Simulation summary

| Compound | Symmetry | Theory | Remark | Formation energy from the elements [eV per atom] | experiment |
|---|---|---|---|---|---|
| TaIr<sub>5</sub> | #12 | GGA-PBEsol | - | -0.4 | - |
| Y2Pd3Ga9 | C2/c | r²SCAN | - | -0.6 | - |
| IrCuAl2 | Cmme | r²SCAN | - | -0.7 | - |
| K<sub>2</sub>LiBi | #63 | r2SCAN+rVV10 | - | -0.5 | - |
| CrVTe4 | Pnma | r2SCAN+rVV10 | - | -0.4 | - |
| LiCaCrF6 | P-31c | r2SCAN+U | - | -3.5 | - |
| BaGeO<sub>2</sub>(SO<sub>4</sub>) | #63 | r²SCAN | - | -2.0 | - |
| C<sub>17</sub>H<sub>15</sub>NS<sub>4</sub> | #1 | r2SCAN+D3(BJ) | - | 0.0 | - |
| LaAlSi<sub>2</sub> | #62 | r²SCAN | - | -0.5 | - |
| AgAlSi<sub>2</sub>O<sub>6</sub> | #15 | r²SCAN | - | -2.6 | - |
| Hf<sub>5</sub>Fe<sub>4</sub>Rh | #123 | r²SCAN | - | -0.3 | - |
| Na3Pa2TaN6 | C2/m | r²SCAN | - | -1.3 | - |
| EuYSi<sub>4</sub>N<sub>7</sub> | #186 | r²SCAN | - | -1.5 | - |
| CrO(AsO<sub>4</sub>) | #14 | r2SCAN+U+rVV10 | - | -1.5 | - |
| Cs<sub>2</sub>Rb<sub>2</sub>Au<sub>2</sub>AsP | #6 | AM05 | doubtful: it includes the strain energy of another functional's geometry | -0.4 | - |
| AlRhS3 | P21/m | r2SCAN+rVV10 | - | -0.9 | - |
| FeBr2 | P-3m1 | PBE0 | - | -1.0 | formation enthalpy = -250 kJ/mol (298 K) |
| Cd5Zn3S7Te | Cm | r²SCAN | - | -0.8 | - |
| BaCu<sub>2</sub>O<sub>4</sub> | #65 | SCAN | - | -1.5 | - |
| In<sub>2</sub>Au<sub>2</sub>Sn | #156 | r²SCAN | - | -0.1 | - |
| Ge<sub>2</sub>Ga<sub>2</sub>Te<sub>5</sub> | #164 | rev-vdW-DF2 | - | -0.1 | - |
| RbSnBi | P63mc | SevenNet-0 (machine-learned potential) | - | -0.3 | - |
| NbN | Fm-3m | DFT-LDA | - | -1.4 | NbN (phase not stated): formation enthalpy = -246.7 kJ/mol, or -1.278 eV/atom (298 K) |
| HfTiIr | #74 | r²SCAN | - | -0.8 | - |